Calculated properties

At the r2SCAN meta-GGA level, YMg₃Co in P2₁/m, no. 11 shows a formation enthalpy of 0.02 eV per atom. According to r2SCAN meta-GGA, LaZr₄Zn₅ in P4/mmm, no. 123 has a formation enthalpy of -0.29 eV per atom. At the r2SCAN+rVV10 level, BaSrMnS₃ in Pnma, no. 62 shows a formation enthalpy of -2.02 eV per atom. According to r2SCAN meta-GGA, YFeRuP₂ in I4̄m2, no. 119 has a formation enthalpy of -0.97 eV per atom. At the DFT (PBEsol) level, Hf₃SiO in Cmcm, no. 63 shows a formation enthalpy of -1.50 eV per atom. According to r2SCAN+U, Sr3NiPtO6 in R-3c has a formation enthalpy of -2.22 eV per atom. At the DFT (PBEsol) level, IrSn2 in Fm-3m shows a formation enthalpy of -0.32 eV per atom. According to r2SCAN meta-GGA, V₆MnNi in P4/mmm, no. 123 has a formation enthalpy of -0.08 eV per atom. According to r2SCAN meta-GGA, Sc₂AgAl₂ in P4/mbm, no. 127 has a formation enthalpy of -0.39 eV per atom. According to r2SCAN+rVV10, Ca₁₀Sb₄O₃ in I4/mmm, no. 139 has a formation enthalpy of -1.86 eV per atom. According to r2SCAN meta-GGA, Cs₂ZnGeTe₄ in I4̄2m, no. 121 has a formation enthalpy of -0.74 eV per atom. At the r2SCAN meta-GGA level, Hf₂V₃Ga₄ in P2₁/c, no. 14 shows a formation enthalpy of -0.45 eV per atom. At the r2SCAN+rVV10 level, BPF₆ in P3, no. 143 shows a formation enthalpy of -2.75 eV per atom. At the r2SCAN meta-GGA level, a random alloy of Cr0.75Zr0.25B2 in P6/mmm shows a formation enthalpy of -0.45 eV per atom. At the WC level, Fe₂CoGe in F4̄3m, no. 216 (remark: doubtful: it includes the strain energy of another functional's geometry) shows a formation enthalpy of -0.16 eV per atom. According to r2SCAN+rVV10, Hg3CdS4 in I-42m has a formation enthalpy of -0.34 eV per atom. According to r2SCAN meta-GGA, CeCu₂P₂ in P3̄m1, no. 164 has a formation enthalpy of -0.86 eV per atom. According to MACE-MPA-0 (machine-learned potential), BaSr₂Ag₃O₆ in C2/m, no. 12 has a formation enthalpy of -1.57 eV per atom. At the r2SCAN+U+rVV10 level, K₂MnBr₄Cl₂ in I4/mmm, no. 139 shows a formation enthalpy of -1.40 eV per atom. According to PET-OMAD-S (machine-learned potential), Ag₂HgI₄ in P4̄2m, no. 111 has a formation enthalpy of -0.37 eV per atom. According to r2SCAN meta-GGA, LaGeN₂ in C2/c, no. 15 has a formation enthalpy of -0.88 eV per atom. According to PET-OMat-S (machine-learned potential), SnGePb8 in Imm2 has a formation enthalpy of 0.27 eV per atom. At the r2SCAN+rVV10 level, Mg₃VN₂Se₂ in Pc, no. 7 shows a formation enthalpy of -1.29 eV per atom. At the r2SCAN meta-GGA level, GaGe2 in P-3m1 shows a formation enthalpy of 0.03 eV per atom. According to r2SCAN meta-GGA, BaCu₄Zn₉ in I4/mcm, no. 140 has a formation enthalpy of -0.18 eV per atom. At the vdW-DF3-opt2 level, NaIrTe₂ in P6₃/mmc, no. 194 shows a formation enthalpy of -0.36 eV per atom. At the WC level, Ru2SiGe in P3m1 (remark: doubtful: it includes the strain energy of another functional's geometry) shows a formation enthalpy of -0.43 eV per atom. At the r2SCAN+rVV10 level, Pb4SnTe5 in R-3m shows a formation enthalpy of -0.45 eV per atom. At the MACE-MPA-0 (machine-learned potential) level, HfTi₂C₂ in P6₃/mmc, no. 194 shows a formation enthalpy of -0.75 eV per atom. At the r2SCAN+U+rVV10 level, RbScVCl₆ in P3̄1c, no. 163 shows a formation enthalpy of -2.13 eV per atom. According to DFT-LDA, half-Heusler HfPtPb has a formation enthalpy of -0.72 eV per atom. At the DFT (PBEsol) level, Sr3Al2S6 in I4/mmm shows a formation enthalpy of -1.64 eV per atom.